r2SCAN with HSE06 band edges run on calcium magnesium arsenide CaMg2As2 (P-3m1), La dopant on a Ca site (LaCa), in the growth limit that most favours this defect finished: formation energy E_f of the defect with charge +1 for a Fermi level at the top of the valence band = -1.29 eV, formation energy E_f of the defect with charge 0 for a Fermi level at the top of the valence band = 0.59 eV
r2SCAN with HSE06 band edges run on Ga2S3 (Imm2), Cr on Ga's site, in the growth that favours it most finished: formation energy E_f of the defect with charge +1 for a Fermi level at the top of the valence band = 1.09 eV, formation energy E_f of the defect with charge 0 for a Fermi level at the top of the valence band = 1.43 eV, formation energy E_f of the defect with charge -1 for a Fermi level at the top of the valence band = 2.79 eV, formation energy E_f of the defect with charge -2 for a Fermi level at the top of the valence band = 5.32 eV, formation energy E_f of the defect with charge -3 for a Fermi level at the top of the valence band = 8.08 eV
r2SCAN+rVV10 with HSE06 band edges run on Mg2Cd3Se5 (I-4m2), N on Se's site, site 4f at 0 0.5 0.65, in the growth that favours it most (remark: further charges may be stable) finished: formation energy E_f of the defect with charge +3 for a Fermi level at the top of the valence band = 3.41 eV, formation energy E_f of the defect with charge +2 for a Fermi level at the top of the valence band = 3.21 eV, formation energy E_f of the defect with charge +1 for a Fermi level at the top of the valence band = 3.21 eV, formation energy E_f of the defect with charge 0 for a Fermi level at the top of the valence band = 3.17 eV, formation energy E_f of the defect with charge -1 for a Fermi level at the top of the valence band = 3.61 eV
r2SCAN with HSE06 band edges run on KSc2F7 (Cmmm), K vacancy, in the growth that favours it most (remark: further charges may be stable) finished: formation energy E_f of the defect with charge 0 for a Fermi level at the top of the valence band = 0.90 eV, formation energy E_f of the defect with charge -1 for a Fermi level at the top of the valence band = 3.45 eV